At the hybrid DFT (HSE06) level, InBiS₂ (space group C2/m) (under 4 GPa pressure) shows a calculated bandgap energy of 0.00 eV.